Simulation summary

HgMn6O13 (P-1), (001) surface | r²SCAN+U | adsorption energy for H2O bound to a cationic metal or metalloid centre: -0.98 eV | adsorption energy for NH3 bound to a cationic metal or metalloid centre: -1.59 eV | ΔΔE_ads(H2O − NH3) at a metal/metalloid ion site: 0.61 eV
V4MgO10(01-1) slab (P-1) | r²SCAN+U | adsorption energy for H2O bound to a cationic metal or metalloid centre: -1.16 eV | adsorption energy for CO bound to a cationic metal or metalloid centre: -0.50 eV | ΔΔE_ads(CO − H2O) at a metal/metalloid ion site: 0.65 eV